Within vdW-DF2, HfVSnS<sub>6</sub> in R3 is found to have a density of states N(E) averaged over approximately E<sub>F</sub> ± 0.2 eV of 0.317 states/eV per atom.
La<sub>2</sub>NiSn<sub>3</sub> in Pmm2 (on the lattice of La2NiGe3) was studied in r2SCAN, where its density of states N(E) averaged over approximately E<sub>F</sub> ± 0.2 eV equals 0.469 states/eV per atom, its Drude plasma energy ħω_p averaged over directions equals 2.406 eV and its direction-averaged resistivity scaling figure of merit (ρ<sub>0λ</sub>) equals 38.16 10⁻¹⁶ Ω m².
Sr2NiCuAs2 in P-6m2 was studied in r2SCAN, where its density of states N(E) averaged over approximately E<sub>F</sub> ± 0.2 eV equals 0.450 states/eV per atom.
Within PBEsol, MgAuIn in F-43m (on the lattice of MgPtIn) is found to have a density of states N(E) averaged over approximately E<sub>F</sub> ± 0.2 eV of 0.372 states/eV per atom and a mean Fermi speed of 11.19 10⁵ m/s.
Within LDA, NbCo<sub>2</sub>Ni in P4/mmm is found to have a density of states N(E) averaged over approximately E<sub>F</sub> ± 0.2 eV of 0.826 states/eV per atom, a mean Fermi speed of 2.190 10⁵ m/s, a spin polarisation in the vicinity of the Fermi level of -35.83 % and a maximum atom-resolved spin moment of 0.340 Bohr magnetons.
Within LDA, Zr4SnC2Sb in P-6m2 is found to have a density of states N(E) averaged over approximately E<sub>F</sub> ± 0.2 eV of 0.512 states/eV per atom.
Within r2SCAN, TiNiZn<sub>5</sub> in P4/mmm (+2.4% biaxial strain in the (001) plane) is found to have a density of states N(E) averaged over approximately E<sub>F</sub> ± 0.2 eV of 0.366 states/eV per atom and an average in-plane stress (tensile positive) of 1.884 GPa.
an Ag<sub>5</sub>Se(10-10) slab in P-62m (17.5 Å film) was studied in HISS, where its density of states N(E) averaged over approximately E<sub>F</sub> ± 0.2 eV equals 0.197 states/eV per atom.
La<sub>2</sub>SbO<sub>2</sub> in I4/mmm was studied in MS1, where its density of states N(E) averaged over approximately E<sub>F</sub> ± 0.2 eV equals 0.165 states/eV per atom.
CdRh2Al in Fm-3m (on the lattice of CdRh2In) was studied in WC, where its density of states N(E) averaged over approximately E<sub>F</sub> ± 0.2 eV equals 0.388 states/eV per atom and its mean Fermi speed equals 5.901 10⁵ m/s.
InTiZnGa in Pmmm was studied in HSE06, where its density of states N(E) averaged over approximately E<sub>F</sub> ± 0.2 eV equals 0.239 states/eV per atom, its mean Fermi speed equals 8.144 10⁵ m/s, its polycrystalline shear modulus in the Voigt-Reuss-Hill approximation equals 60.88 GPa, its E<sub>Hill</sub> equals 152.2 GPa, its ν<sub>VRH</sub> equals 0.250 and its longitudinal wave velocity of the polycrystalline aggregate equals 4.989 km/s.
Zr2FeRh in Cmmm was studied in PBEsol, where its density of states N(E) averaged over approximately E<sub>F</sub> ± 0.2 eV equals 0.699 states/eV per atom, its spin polarisation in the vicinity of the Fermi level equals 30.18 % and its maximum atom-resolved spin moment equals 1.003 Bohr magnetons.
Y<sub>3</sub>Ni<sub>2</sub>MnAl<sub>3</sub> in P-62m was studied in LDA, where its density of states N(E) averaged over approximately E<sub>F</sub> ± 0.2 eV equals 0.848 states/eV per atom, its spin polarisation in the vicinity of the Fermi level equals 0.32 % and its maximum atom-resolved spin moment equals 2.267 Bohr magnetons.
Sc3Pd2Mg in P4/mmm (on the lattice of Sc3Pd2Zn) was studied in rev-vdW-DF2 (remark: doubtful: the average over energy may be far from the value at the Fermi level itself, and can even change the other way), where its density of states N(E) averaged over approximately E<sub>F</sub> ± 0.2 eV equals 0.681 states/eV per atom.
The (010) face of Ni<sub>2</sub>Si (dinickel silicide) in Pmmn (9.4 Å film) was studied in r²SCAN+rVV10, where its density of states N(E) averaged over approximately E<sub>F</sub> ± 0.2 eV equals 0.609 states/eV per atom.